First-principles data

1. CdHgS2 (space group P4/mmm): r2SCAN meta-GGA unit-cell volume 83.04 Å³, number of formula units Z 1
2. Y2InGaSe (space group Cm): HSE06 hybrid DFT unit cell volume 241.1 Å³, number of formula units Z 2, volume per atom 24.11 Å³
3. KBiAlTaO6 (space group P4mm): MACE-MPA-0+D3(BJ) (machine-learned potential) volume of the unit cell 120.4 Å³, number of atoms in the cell 10
4. B1 Ga1 N1 P1 (space group P3m1): vdW-DF-cx volume of the conventional unit cell (Z = 1) 47.20 Å³, volume per atom 11.80 Å³
5. aluminum gallium antimonide (Al$_2$GaSb$_3$) (space group R3): DFT-LDA cell volume V (hexagonal axes) 1011 Å³, number of formula units Z 6
6. tantalum titanium carbide (Ta$_2$Ti$_3$C$_5$) (space group Immm): r2SCAN meta-GGA volume of the conventional unit cell 211.0 Å³, number of formula units Z 2
7. BaSrTlInI6 (space group R3): DFT (PBEsol) cell volume V (hexagonal axes, 30 atoms) 1417 Å³
8. La2Cu4AlGe3 (space group P-4m2): r2SCAN meta-GGA cell volume 180.7 Å³, number of formula units Z 1
9. Ru-Co compound Ru$_3$Co (space group Immm): PET-OMat-S (machine-learned potential) unit cell volume 106.7 Å³, number of atoms in the cell 8
10. Ga2 N1 Sb1 (space group Pm): DFT (PBEsol) cell volume (16 atoms) 287.8 Å³, volume per atom 17.99 Å³
11. C1 Hf2 Si1 (space group Imm2): r2SCAN meta-GGA conventional cell volume (8 atoms) 116.2 Å³
12. Ge1 O5 Sr1 V1 (space group C2/c): PBE+U volume of the unit cell 417.3 Å³, number of formula units Z 4, volume per atom 13.04 Å³
13. C$_6$H$_2$F$_4$ (tetrafluorobenzene) (space group P2$_1$/c): r²SCAN+D3(BJ) volume of the unit cell 261.6 Å³, number of formula units Z 2
14. ZrN (zirconium(III) nitride) (space group P-6m2): DFT (PBEsol) volume of the conventional unit cell (Z = 1) 24.17 Å³
15. Hf2PdSi2 (space group C2/m): r2SCAN meta-GGA unit cell volume 331.2 Å³, number of formula units Z 4
16. NaCo₂Mn₃O₈ (space group C2/m, No. 12): r2SCAN meta-GGA conventional cell volume 289.0 Å³, number of formula units Z 2
17. calcium indium gallium oxide (CaInGaO$_4$) (space group Pnma): r2SCAN meta-GGA cell volume V 369.9 Å³, number of atoms in the cell 28, volume per atom 13.21 Å³
18. lanthanum molybdenum oxide (LaMoO$_4$) (space group P2$_1$/c): HSE06 hybrid DFT unit-cell volume 319.0 Å³, number of formula units Z 4
19. CaSnO3 (space group R-3): DFT (PBEsol) volume of the conventional unit cell (hexagonal axes) 399.6 Å³, number of atoms in the cell 30
20. Ta-Ti-Fe compound TaTi$_5$Fe$_2$ (space group P-4m2): DFT (PBEsol) unit cell volume (8 atoms) 116.3 Å³
21. La-Mn-Ni-Al compound LaMnNi$_3$Al (space group P-6m2): r2SCAN meta-GGA unit cell volume 93.72 Å³, number of atoms in the cell 6
22. In2B5N6P (space group R3m): r²SCAN+SOC cell volume V (hexagonal axes, Z = 3) 388.7 Å³
23. magnesium aluminium oxide spinel (space group Fd-3m): r2SCAN meta-GGA unit cell volume 528.1 Å³, number of atoms in the cell 56, volume per atom 9.430 Å³
24. Ca-Rh-Bi compound CaRhBi (space group Pnma): PET-OMat-S (machine-learned potential) cell volume V 284.6 Å³, number of atoms in the cell 12, volume per atom 23.72 Å³
25. SnCSi2Te8 (space group P3m1): PBE+D3(BJ) conventional cell volume (12 atoms) 645.0 Å³
26. TbMn6P4 (space group P-6m2): DFT (PBE) volume of the unit cell 139.0 Å³, number of formula units Z 1, volume per atom 12.64 Å³
27. TaNb3AsBi3 (space group Pmm2): optPBE-vdW volume of the conventional unit cell 177.6 Å³, number of atoms in the cell 8
28. Al1 Cu16 Ge7 La1 S32 Zn7 (space group Cm): B3LYP unit-cell volume 2595 Å³, number of atoms in the cell 128
29. cesium aluminum gallium hydride (Cs$_2$AlGaH$_4$) (space group Pm): DFT (PBEsol) unit cell volume (8 atoms) 177.3 Å³
30. W2TiS5Te (space group Cm): r²SCAN+D3(BJ) unit-cell volume (Z = 2) 358.2 Å³
31. Hf (space group R-3m): SevenNet-0 (machine-learned potential) conventional cell volume (hexagonal axes) 202.4 Å³, number of atoms in the cell 9
32. Y2SiO4Se (space group Pbcm): HSE06 hybrid DFT unit cell volume 448.6 Å³, number of formula units Z 4, volume per atom 14.02 Å³